Simulation summary

LaHfO (Pbcm, #57) by r²SCAN => cell volume 234.2 Å³, number of atoms in the cell 12
ordered Sn0.25Si0.75 (P3m1, #156) by GGA-PBEsol => cell volume 92.95 Å³, number of atoms in the cell 4